First-principles data

Conduction electrons in K₂Pt(CN)₆ in P3̄1m, no. 162 was studied in HSE06+SOC (remark: The electrons are so heavy that they may hop rather than move in bands, which the calculation assumes), where its maximum power factor per unit relaxation time (PF/τ) at room temperature equals 7.2 ×10¹⁰ W/(m K² s), its maximum power factor per unit relaxation time (PF/τ) at 600 K equals 5.1 ×10¹⁰ W/(m K² s) and its maximum power factor per unit relaxation time (PF/τ) at 900 K equals 3.7 ×10¹⁰ W/(m K² s).
Sr₂RuSbO₆ in P2₁/c, no. 14 was studied in DFT-r2SCAN, where its Néel temperature equals 12 K, its mean-field estimate of the ordering temperature equals 16 K, its Weiss constant θ equals -15 K, its magnon band width equals 11 meV, its maximum magnon velocity equals 6.0 km/s and its lowest magnon velocity equals 3.1 km/s.
Hole carriers in Mg₂GaPN₄ in Pmn2₁, no. 31 was studied in r2SCAN+SOC, where its 600 K Seebeck coefficient when doped to 1e+18 carriers per cubic centimeter equals 732 uV/K, its 600 K Seebeck coefficient when doped to 1e+19 carriers per cubic centimeter equals 534 uV/K, its 600 K Seebeck coefficient when doped to 1e+20 carriers per cubic centimeter equals 336 uV/K and its 600 K Seebeck coefficient when doped to 1e+21 carriers per cubic centimeter equals 143 uV/K.
Within DFT-r2SCAN, Ba₂CrNpS₆ in C2/m, no. 12 is found to have a principal component of the electric field gradient at the barium site of -2.66 ×10²¹ V/m², an EFG asymmetry parameter η at the Ba site of 0.80, a magnitude of C_Q(Ba) of 15.2 MHz, a highest Ba NQR frequency of 8.37 MHz, a principal component of the electric field gradient at the chromium site of 1.13 ×10²¹ V/m² and an EFG asymmetry parameter η at the Cr site of 0.20.
Within DFT-HSE06, the tellurium-silicon pair (Te_As–Si_Ga) in zinc-blende GaAs is found to have an ε(2+/0) − E_v of 1.12 eV and an E_c − ε(2+/0) of 0.23 eV.
Within DFT-r2SCAN, PtCu₂Au in P4/mmm, no. 123 is found to have a N(E_F) with SOC of 0.34 per eV per atom.
Within DFT-r2SCAN, HfTaCr in Imma, no. 74 is found to have a net magnetic moment μ of 0.0 μ_B/atom.
Ni₅SbGe₂S₈ in P1, no. 1 (pair in the close arrangement) was studied in DFT-HSE06 (remark: doubtful: it includes the strain energy of another functional's geometry), where its pair interaction energy (negative = attractive) equals -1.722 eV.
Within an estimate of Ce³⁺'s light (r2SCAN+U ΔSCF and a learned potential's force constants, scaled to measurement), Ba₃Sc₂O₅Cl₂ in I4/mmm, no. 139 is found to have an estimated E_em (Ce³⁺, 5d→4f) of 2.75 eV.
PdPtCd₂ in P4/mmm, no. 123 (spin-orbit: if heavy) was studied in Ziman's formula (on r2SCAN's electron-phonon coupling, with PBEsol's spin-orbit correction), where its r2SCAN phonon-limited temperature coefficient of resistivity α at room temperature with any correction for spin-orbit coupling equals 0.345 % per K.
LaCu₂Sn₂ in I4/mmm, no. 139 was studied in DFT-r2SCAN, where its principal component of the electric field gradient at the lanthanum site equals 2.16 ×10²¹ V/m², its EFG asymmetry parameter η at the La site equals 0.00, its magnitude of C_Q(La) equals 10.8 MHz, its highest La NQR frequency equals 2.30 MHz, its principal component of the electric field gradient at the copper site equals -1.51 ×10²¹ V/m² and its EFG asymmetry parameter η at the Cu site equals 0.00.
Within DFT-r2SCAN, Sc₂S₃ in C2/m, no. 12 is found to have a phonon cut-off frequency ν_max of 399 cm^-1, a frequency of the uppermost LO branch as q → 0 of 397 cm^-1, a ⟨ω_ph⟩ of 229 cm^-1, a Debye characteristic temperature from the first moment of the phonon spectrum of 440 K, a largest phonon band gap of 0 cm^-1 and a ZPVE of 42.6 meV/atom.
Cu₂NiO₄ in C2/m, no. 12 was studied in r2SCAN+U, where its conduction-band density-of-states effective mass equals 4.2 m₀, its 300 K effective density of conduction-band states N_C equals 2.2e+20 cm⁻³, its energy of the next same-spin conduction band above the lowest conduction band equals 0.01 eV, its effective mass of holes equals 3.1 m₀, its valence band DOS mass equals 4.2 m₀ and its effective DOS N_v (T = 300 K) equals 2.2e+20 cm⁻³.
Ba₃Au₂Zn₂As₄ in P3̄m1, no. 164 (+3% axial strain in the [11̄00] direction) was studied in BEEF-vdW, where its lowest ω_opt(Γ) (< 0 if imaginary) equals 31.63 cm^-1.
amorphous La₀.₆₅Si₀.₃₅O₁.₆₇₅ was studied in DFT-HSE06 (remark: a learned potential made the glass), where its calculated E_g (with band tails) equals 5.370 eV.
YTiMoIr₂ in I4̄m2, no. 119 was studied in HSE12, where its DOS near E_F (about ±0.2 eV) equals 0.518 states/eV per atom.